formula  space group  functional  remark  total spin moment [μB per formula unit]
monoclinic GaS  C2/m  r2SCAN meta-GGA  -  0.00
hexagonal TlBr  P-6m2  vdW-DF-cx  -  0.00
monoclinic Nb2MnS4  C2  r2SCAN+rVV10  -  3.53
tetragonal PdNiTeO6  P42nm  r2SCAN+U  -  0.00
YMnTe3  Cmcm  r2SCAN+rVV10  -  4.01
Lu2ZnO4  P63/mmc  r2SCAN meta-GGA  -  0.00
orthorhombic PdCo2Fe  Pmm2  DFT (PBE)  another spin order may be lower  6.34
rhombohedral SnCuMgGeO6  R3  TPSS  another spin order may be lower  1.0
tetragonal Y5SbTe4  I4/mmm  r2SCAN meta-GGA  -  0.00
UPdGa  P-62m  HSE06 hybrid DFT  other calculations of this phase find no net moment  2.35
cubic Co3O4  -  r2SCAN+U  -  0.00
BaHg2Bi2  P-3m1  r2SCAN meta-GGA  -  0.00
monoclinic FeZnLiO3  C2  DFT (PBEsol)  doubtful: it relaxed to a cell whose proportions differ from the given one's by over 8%  0.00
monoclinic CuNaS2  P21/c  r2SCAN+rVV10  -  0.00
trigonal CuLu2NaO4  P-3m1  r2SCAN meta-GGA  -  0.00
tetragonal Ni2SrGe2  I4/mmm  r2SCAN meta-GGA  -  0.00